amorphous Al2SiO5, In on Al's site, mean over sites by hybrid DFT (HSE06) (remark: this method missed its lab check; a learned potential made the glass; HSE06 spreads holes too much in silica; only 3 of 6 sites gave a value) => vertical transition level (0 → -1) relative to the valence band maximum 5.92 eV, 0 → -1 charge transition level below the conduction band bottom, atoms fixed in the relaxed structure of charge state 0 -0.22 eV
non-crystalline Ti–O (33.3 at.% Ti and 66.7 at.% O), vacant Ti site (Va_Ti), arithmetic mean over sites by hybrid DFT (HSE06) (remark: this method missed its lab check; a learned potential made the glass) => vertical transition level (-3 → -4) relative to the valence band maximum 3.31 eV, -3 → -4 charge transition level below the conduction band bottom, atoms fixed in the relaxed structure of charge state -3 0.93 eV
non-crystalline Al–O (40 at.% Al and 60 at.% O), Mo replacing Al (Mo_Al), arithmetic mean over sites by hybrid DFT (HSE06) (remark: this method missed its lab check; a learned potential made the glass) => vertical transition level (+1 → 0) relative to the valence band maximum 4.89 eV, +1 → 0 charge transition level below the conduction band bottom, atoms fixed in the relaxed structure of charge state +1 0.57 eV, vertical transition level (0 → +1) relative to the valence band maximum 1.80 eV, 0 → +1 charge transition level below the conduction band bottom, atoms fixed in the relaxed structure of charge state 0 3.67 eV, vertical transition level (-1 → 0) relative to the valence band maximum 2.99 eV, -1 → 0 charge transition level below the conduction band bottom, atoms fixed in the relaxed structure of charge state -1 2.47 eV
non-crystalline Ta–O (28.6 at.% Ta and 71.4 at.% O), Sn replacing Ta (Sn_Ta), arithmetic mean over sites by hybrid DFT (HSE06) (remark: this method missed its lab check; a learned potential made the glass; only 1 of 6 sites gave a value) => vertical transition level (-1 → 0) relative to the valence band maximum 0.02 eV, -1 → 0 charge transition level below the conduction band bottom, atoms fixed in the relaxed structure of charge state -1 4.83 eV
amorphous HfSiO4, interstitial Cl, mean over sites by hybrid DFT (HSE06) (remark: this method missed its lab check; a learned potential made the glass; only 1 of 6 sites gave a value) => vertical transition level (0 → +1) relative to the valence band maximum -0.52 eV, 0 → +1 charge transition level below the conduction band bottom, atoms fixed in the relaxed structure of charge state 0 6.45 eV
amorphous Y2O3, As on Y's site, mean over sites by hybrid DFT (HSE06) (remark: this method missed its lab check; a learned potential made the glass; often inside a band) => vertical transition level (0 → +1) relative to the valence band maximum -0.11 eV, 0 → +1 charge transition level below the conduction band bottom, atoms fixed in the relaxed structure of charge state 0 5.25 eV
non-crystalline Zr–Al–O (18.2 at.% Zr, 18.2 at.% Al and 63.6 at.% O), vanadium replacing Zr, arithmetic mean over sites by hybrid DFT (HSE06) (remark: this method missed its lab check; a learned potential made the glass; only 3 of 6 sites gave a value; often inside a band) => vertical transition level (-1 → -2) relative to the valence band maximum 5.76 eV, -1 → -2 charge transition level below the conduction band bottom, atoms fixed in the relaxed structure of charge state -1 -0.29 eV
non-crystalline Zr–O (33.3 at.% Zr and 66.7 at.% O), Se replacing Zr (Se_Zr), arithmetic mean over sites by hybrid DFT (HSE06) (remark: this method missed its lab check; a learned potential made the glass; often inside a band) => vertical transition level (0 → +1) relative to the valence band maximum -0.10 eV, 0 → +1 charge transition level below the conduction band bottom, atoms fixed in the relaxed structure of charge state 0 5.31 eV
non-crystalline Si–N–O (40 at.% Si, 40 at.% N and 20 at.% O), holes trapped by the film itself, arithmetic mean over sites by hybrid DFT (HSE06) (remark: this method missed its lab check in oxides; a learned potential made the glass) => vertical transition level (+2 → +1) relative to the valence band maximum 3.78 eV, +2 → +1 charge transition level below the conduction band bottom, atoms fixed in the relaxed structure of charge state +2 1.03 eV, vertical transition level (+1 → 0) relative to the valence band maximum 1.60 eV, +1 → 0 charge transition level below the conduction band bottom, atoms fixed in the relaxed structure of charge state +1 3.09 eV
non-crystalline Al–N (50 at.% Al and 50 at.% N), H replacing N (H_N), arithmetic mean over sites by hybrid DFT (HSE06) (remark: this method missed its lab check in oxides; a learned potential made the glass; only 2 of 6 sites gave a value) => vertical transition level (+1 → +2) relative to the valence band maximum 0.29 eV, +1 → +2 charge transition level below the conduction band bottom, atoms fixed in the relaxed structure of charge state +1 3.22 eV, vertical transition level (+1 → 0) relative to the valence band maximum 2.95 eV, +1 → 0 charge transition level below the conduction band bottom, atoms fixed in the relaxed structure of charge state +1 0.57 eV
non-crystalline Zr–Si–O (16.7 at.% Zr, 16.7 at.% Si and 66.7 at.% O), interstitial Ag atom (Ag_i), arithmetic mean over sites by hybrid DFT (HSE06) (remark: this method missed its lab check; a learned potential made the glass) => vertical transition level (+2 → +1) relative to the valence band maximum 1.84 eV, +2 → +1 charge transition level below the conduction band bottom, atoms fixed in the relaxed structure of charge state +2 3.71 eV, vertical transition level (0 → +1) relative to the valence band maximum 2.96 eV, 0 → +1 charge transition level below the conduction band bottom, atoms fixed in the relaxed structure of charge state 0 2.65 eV
non-crystalline In–Ga–Zn–O (14.3 at.% In, 14.3 at.% Ga, 14.3 at.% Zn and 57.1 at.% O), In-on-Ga antisite defect (In_Ga), arithmetic mean over sites by hybrid DFT (HSE06) (remark: this method missed its lab check; a learned potential made the glass; only 2 of 6 sites gave a value) => vertical transition level (-2 → -1) relative to the valence band maximum 2.04 eV, -2 → -1 charge transition level below the conduction band bottom, atoms fixed in the relaxed structure of charge state -2 0.69 eV
non-crystalline Hf–O (33.3 at.% Hf and 66.7 at.% O), Ru replacing Hf (Ru_Hf), arithmetic mean over sites by hybrid DFT (HSE06) (remark: this method missed its lab check; a learned potential made the glass) => vertical transition level (+1 → 0) relative to the valence band maximum 2.75 eV, +1 → 0 charge transition level below the conduction band bottom, atoms fixed in the relaxed structure of charge state +1 2.86 eV, vertical transition level (0 → +1) relative to the valence band maximum 0.94 eV, 0 → +1 charge transition level below the conduction band bottom, atoms fixed in the relaxed structure of charge state 0 4.68 eV
amorphous Ga2O3, In on Ga's site, mean over sites by hybrid DFT (HSE06) (remark: this method missed its lab check; a learned potential made the glass; only 2 of 6 sites gave a value) => vertical transition level (-1 → -2) relative to the valence band maximum 4.38 eV, -1 → -2 charge transition level below the conduction band bottom, atoms fixed in the relaxed structure of charge state -1 -0.63 eV
non-crystalline Sc–O (40 at.% Sc and 60 at.% O), Sn replacing Sc (Sn_Sc), arithmetic mean over sites by hybrid DFT (HSE06) (remark: this method missed its lab check; a learned potential made the glass; only 1 of 6 sites gave a value) => vertical transition level (+1 → 0) relative to the valence band maximum 5.16 eV, +1 → 0 charge transition level below the conduction band bottom, atoms fixed in the relaxed structure of charge state +1 0.17 eV
non-crystalline Te–O (33.3 at.% Te and 66.7 at.% O), vanadium replacing Te, arithmetic mean over sites by hybrid DFT (HSE06) (remark: this method missed its lab check; a learned potential made the glass; only 2 of 6 sites gave a value) => vertical transition level (-2 → -1) relative to the valence band maximum 2.12 eV, -2 → -1 charge transition level below the conduction band bottom, atoms fixed in the relaxed structure of charge state -2 1.85 eV